First-principles data

At the r²SCANh level, Sr5Cu12ZrSi6Se24 in C2, monoclinic shows a cell volume V of 2220 Å³, a number of formula units Z of 2 and a volume per atom of 23.12 Å³.
According to LDA, Ni2PtSi6 in Immm, orthorhombic has a unit-cell volume of 247.7 Å³ and a number of atoms in the cell of 18.
According to MACE-MPA-0+D3(BJ) (machine-learned potential), SnSiGe2O8 in P-1 has a volume of the unit cell of 108.7 Å³ and a number of formula units Z of 1.
According to GGA-PBEsol, brownmillerite Sr2In2O5 in Ima2, orthorhombic has a unit cell volume of 555.1 Å³ and a number of atoms in the cell of 36.